Computed values

formula, space group, case, method, remark, result
orthorhombic CaMg₂Ti₂O₇, "Cmc2₁, No. 36", for T = 300 K, r²SCAN, -, lattice thermal conductivity within one 100 nm grain (a) 2.8 W/(m K); lattice thermal conductivity within one 100 nm grain (b) 3.7 W/(m K); lattice thermal conductivity within one 100 nm grain (c) 3.3 W/(m K)
La2ZnN2, I4/mmm, "P substituting for N, 1 in 10", HSE06, doubtful: it includes the strain energy of another functional's geometry, substitution energy 0.31 eV
trigonal BaCa₂P₂, "P-3m1, No. 164", -, r2SCAN+rVV10 and r2SCAN, -, electron Frohlich coupling 1.55; electron polaron binding 49 meV; electron polaron mass 0.82 m_e; mean longitudinal polar phonon 31 meV
orthorhombic Ni₁₄IrPt, "Amm2, No. 38", -, r²SCAN, -, formation energy 0.02 eV/atom